Computed values

Within DFT-r2SCAN, K on a CdTe(001) substrate is found to have a γ_int of -1.96 J/m^2. Zr5Ge3 on an α-Ga2O3(0001) substrate was studied in DFT-r2SCAN, where its γ_int equals -4.00 J/m^2. Within DFT-r2SCAN, ReSi on a Si(110) substrate, with Pt segregated at the interface is found to have a γ_int of 0.97 J/m^2. Rh on an AlSb(001) substrate was studied in DFT-r2SCAN, where its γ_int equals -1.78 J/m^2. Within DFT-r2SCAN, LaSe on α-Ga2O3(0001) is found to have a γ_int of -2.34 J/m^2. Within DFT-r2SCAN, Tb on GaAs(110) is found to have a γ_int of -3.13 J/m^2. TiSi on a Si(001) substrate, with Ca segregated at the interface was studied in DFT-r2SCAN, where its γ_int equals 1.33 J/m^2. Au2Ga on a ZnO(0001) substrate was studied in DFT-r2SCAN, where its γ_int equals 0.51 J/m^2. NbPd3 on a Si(001) substrate was studied in DFT-r2SCAN, where its γ_int equals -0.02 J/m^2. YB12 on an InAlAs2(110) substrate was studied in DFT-r2SCAN, where its γ_int equals 1.84 J/m^2. MgAu on a diamond(110) substrate was studied in DFT-r2SCAN, where its γ_int equals 4.48 J/m^2. Ca5Au3 on CdS(10-10) was studied in DFT-r2SCAN, where its γ_int equals -2.27 J/m^2.